DFT results

[HSE06] Ti₂TaV₃C₄ (#164): unit-cell volume (10 atoms) = 114.9 Å³, volume per atom = 11.49 Å³
[vdW-DF-cx] chalcopyrite-type ZnSnP₂: unit cell volume (Z = 4) = 370.1 Å³
[r²SCAN+rVV10] Sc₂AlInN₄ (#25): conventional cell volume = 88.03 Å³, number of formula units Z = 1, volume per atom = 11.00 Å³
[PBE] NiTa₂Te₂ (#10): conventional cell volume (20 atoms) = 570.6 Å³